* AgZnBSe3 (P63/m): r²SCAN+rVV10 V/N 22.7 Å3/atom
* monoclinic AlAs3Ga2In2Sb2 (Cm): PBEsol V/N 27.2 Å3/atom
* Cd2Mg3S2Te3 (R3m), +1% biaxial strain in the (0001) plane: PET-MAD-S 1.6 (machine-learned potential) V/N 30.2 Å3/atom
* tetragonal FeRu5Si4 (P4/mmm): r2SCAN (remark: not the ground state) V/N 12.5 Å3/atom
* monoclinic LiNp2Te6Tl3 (C2/m): r²SCAN+rVV10 V/N 33.8 Å3/atom
* rhombohedral BaBrSbSr (R3m): PBEsol V/N 37.9 Å3/atom
* tetragonal AlMn2Mo (P4/mmm): r2SCAN V/N 14.6 Å3/atom
* tetragonal B4CN2 (I41/amd): PBEsol V/N 6.3 Å3/atom
* tetragonal ordered Pt3In0.5Ga0.5 (P4/mmm): r2SCAN V/N 15.6 Å3/atom
* tetragonal CdNi2Pt3 (P4/mmm): PET-OMat-S (machine-learned potential) V/N 14.7 Å3/atom
* trigonal GeIn3Na2 (P3m1): r2SCAN V/N 25.0 Å3/atom
* tetragonal F48Hf7OsSn8 (I4/mmm): r²SCAN0 V/N 20.9 Å3/atom
* rhombohedral Al2CuNi (R3m): MACE-MPA-0 (machine-learned potential) V/N 13.5 Å3/atom
* monoclinic Al2Cu3MgO6 (C2/m): r2SCAN V/N 10.3 Å3/atom
* tetragonal Cu2O6Ru (P42/mnm): r2SCAN V/N 9.8 Å3/atom
* tetragonal InNbRh2V (I4mm): PBEsol V/N 15.6 Å3/atom